| compound | symmetry | case | functional | result |
|---|---|---|---|---|
| CaZrBi2 | R-3m | -2.4% uniaxial strain along [1-100] | GGA-PBEsol | lowest Γ-point phonon frequency excluding acoustic modes (imaginary reported as negative) 85.56 cm⁻¹ |
| TaCoAu | I4mm | - | r2SCAN meta-GGA | interband contribution to ε2 at 3 eV 26; interband contribution to ε2 at 5 eV 11 |
| Sc2(SeO3)(SeO4)(TeO3) | P21/c | - | HSE06 hybrid DFT | calculated lowest direct bandgap 5.46 eV; calculated SOC-corrected band gap 5.38 eV; calculated direct band gap with SOC 5.46 eV |
| AuAgBaGeS4 | C2, No. 5 | - | r2SCAN+rVV10 | electron m* at 5° relative to [10−1] 0.38 mₑ; effective electron mass in the b direction 0.43 mₑ; electron m* at 21° relative to [101] 0.51 mₑ |
| AlGa2Pd4Ca | R-3m, No. 166 | neutral palladium vacancy (14-fold site), 32-atom cell | r2SCAN+rVV10+SOC | electronic density of states near the Fermi level (within about 0.4 eV) 0.341 states/eV per atom |
| Al2Cu9Ge | P4/mmm, No. 123 | - | r2SCAN meta-GGA | electronic density of states near the Fermi level (within about 0.4 eV) 0.283 states/eV per atom |
| FeY | P63/mmc, No. 194 | - | r2SCAN+rVV10 | modulus of elasticity in shear 24.7 GPa; Young's modulus 65.2 GPa; Poisson's ratio σ 0.32; crystallographic density Dx 5.24 g/cm³; K 58.3 GPa; universal anisotropy 0.95 |
| perovskite CsCaH3 | Pm-3m | - | r2SCAN meta-GGA | high-frequency dielectric constant ε∞ 3.22; ε_ionic 5.06; refractive index n 1.80; birefringence Δn 0.000; sub-bandgap reflectance 0.081; electronic dipole polarizability 9.91 Å³ per formula unit |
| Th2CeN4 | Pbam, No. 55 | - | r2SCAN meta-GGA | electron effective mass m* 4.80 mₑ |
| Ag2HgSnTe3S | Cm | - | r2SCAN+rVV10 | energy above the ground-state hull 46 meV per atom; cohesive energy per atom 2.81 eV per atom; crystallographic density Dx 6.44 g/cm³; energy of formation including the spin-orbit interaction -0.167 eV per atom |
| ordered Hf0.5Zr0.5O2 | Pc, No. 7 | oxygen vacancy adjacent to yttrium at the hafnium position, an ordered alloy | HSE06 hybrid DFT | μ_spin(q = +1) 0 μ_B; μ_spin(q = 0) 1 μ_B; μ_spin(q = -1) 0 μ_B; μ_spin(q = -3) 0 μ_B |
| Pd6AuIn5 | Immm | - | r2SCAN meta-GGA | ħω_p 6.90 eV; root-mean-square Fermi velocity 9.68 ×10⁵ m/s; electrical resistivity times electron MFP 10.3 ×10⁻¹⁶ Ω m²; lowest free-carrier plasma energy 6.74 eV; largest intraband plasma frequency 7.17 eV; resistivity × MFP along the best axis 9.83 ×10⁻¹⁶ Ω m² |
| Al2InNAs2 | Cm, No. 8 | - | GGA-PBEsol | volume per atom 19.2 A^3/atom |
| RuSrLi2Si | P4/nmm, No. 129 | - | r2SCAN meta-GGA | modulus of elasticity in shear 17 GPa; Young's modulus 45 GPa |
| Ca2Ni2Cu | Cmce | (021) surface, no spin | r2SCAN+rVV10 | WF 2.62 eV |
| Ca4YPd5 | P4/mmm | - | r2SCAN meta-GGA | per-atom electron population of the occupied Y(4d) states 2.1; Y 4d-band center vs. EF (occupied states) -2.55 eV; per-atom electron population of the occupied Pd(4d) states 9.6; Pd 4d-band center vs. EF (occupied states) -2.86 eV |